crystal & symmetry & case & method & result \\
\hline
GaIn$_{4}$AsSb$_{4}$ & R3m, No. 160 & under an applied pressure of 4.5 GPa & r²SCAN & wavenumber of the lowest-lying optical phonon at the Brillouin zone centre (negative if imaginary) 24.30 cm^-1 \\
intermetallic Y$_{2}$Pt$_{3}$Al$_{9}$ & C2/c, No. 15 & - & r²SCAN & volume scaling exponent of the magnetic moment 0.82; bulk modulus −V(∂P/∂V) 126 GPa \\